Simulation summary

K2PuO2F4 [C2/m] by DFT-r2SCAN → μ_0M_s 0.16 T